DFT results

Formula; Space group; Theory; Result
Ga2SrTbZn2; P-3m1, No. 164; HSE06; unit-cell volume (Z = 1) 137.6 Å³
Cu2FrRbTe2; C2/m, No. 12; PET-MAD-S 1.6 (machine-learned potential); conventional cell volume (12 atoms) 392.4 Å³
AlGaO6Te; P42nm, No. 102; r²SCAN+rVV10; unit cell volume (18 atoms) 178.4 Å³
ScZr3; P4/mmm, No. 123; HSE06; cell volume V (4 atoms) 95.17 Å³
C4H10HgS2; C2/c, No. 15; r²SCAN+rVV10; "cell volume V (68 atoms) 710.6 Å³; volume per atom 10.45 Å³"
GeSe3S; P31; r²SCAN+rVV10; "unit cell volume 422.9 Å³; number of formula units Z 3"
AgAuBr2Cl4Cs2; Fmmm, No. 69; PBEsol; "conventional cell volume 1200 Å³; number of atoms in the cell 40"
NaMn2HO2; Cmc21; r²SCAN; "volume of the unit cell 316.6 Å³; number of atoms in the cell 24; volume per atom 13.19 Å³"
CrF4Na2; P21/c, No. 14; r²SCAN+U+rVV10; "cell volume (Z = 2) 173.6 Å³; volume per atom 12.40 Å³"
Cu2SnZr; Fm-3m, No. 225; HSE06; "unit cell volume (Z = 4) 264.7 Å³; volume per atom 16.54 Å³"
Pb3Si5; I-42m; LDA; unit cell volume (Z = 2) 424.0 Å³
Au4Co2Pd3Sb3; P3m1, No. 156; PBE; "unit cell volume 241.6 Å³; number of atoms in the cell 12"